We ran r²SCAN on cubic Y3Cu3Sb4 (I-43d, No. 220) and found that its stiffness matrix element C11 is 156 GPa, its stiffness matrix element C12 is 45.2 GPa and its stiffness matrix element C44 is 53.7 GPa. We ran r²SCAN on orthorhombic Mg5Pd6Au (Immm, No. 71) and found that its stiffness matrix element C44 is 68.7 GPa, its stiffness matrix element C55 is 57.8 GPa and its stiffness matrix element C66 is 71.6 GPa. When Ba3LaNb2O9 (P-3m1) is calculated with r²SCAN, the stiffness matrix element C11 is 224 GPa, the stiffness matrix element C12 is 88.7 GPa, the stiffness matrix element C13 is 98.0 GPa, the stiffness matrix element C33 is 153 GPa, the stiffness matrix element C44 is 76.3 GPa and the stiffness matrix element C14 is -18.1 GPa. We ran r²SCAN on PdIrF6 (R-3) and found that its stiffness matrix element C11 is 57.7 GPa, its stiffness matrix element C12 is 16.3 GPa, its stiffness matrix element C13 is 35.3 GPa, its stiffness matrix element C33 is 73.4 GPa, its stiffness matrix element C44 is 36.2 GPa and its stiffness matrix element C14 is -16.7 GPa. When triclinic C10H7F2N3O (P-1, No. 2) is calculated with r2SCAN+rVV10, the stiffness matrix element C11 is 19.3 GPa, the stiffness matrix element C12 is 11.6 GPa, the stiffness matrix element C13 is 13.4 GPa, the stiffness matrix element C22 is 34.1 GPa, the stiffness matrix element C23 is 10.1 GPa and the stiffness matrix element C33 is 16.0 GPa. We ran r²SCAN on TiGe (Pnma) and found that its stiffness matrix element C11 is 205 GPa, its stiffness matrix element C12 is 108 GPa, its stiffness matrix element C13 is 75.6 GPa, its stiffness matrix element C22 is 235 GPa, its stiffness matrix element C23 is 78.5 GPa and its stiffness matrix element C33 is 266 GPa. We ran r2SCAN+rVV10 on monoclinic BaP (C2/m, No. 12) and found that its stiffness matrix element C44 is 11.3 GPa, its stiffness matrix element C55 is 28.4 GPa, its stiffness matrix element C66 is 14.6 GPa, its stiffness matrix element C15 is 13.9 GPa, its stiffness matrix element C25 is -6.3 GPa and its stiffness matrix element C35 is 2.8 GPa. We ran r²SCAN on tetragonal Ti2Mn2CoIrSi2 (P-4m2, No. 115) and found that its stiffness matrix element C11 is 438 GPa, its stiffness matrix element C12 is 156 GPa, its stiffness matrix element C13 is 147 GPa, its stiffness matrix element C33 is 456 GPa, its stiffness matrix element C44 is 140 GPa and its stiffness matrix element C66 is 154 GPa.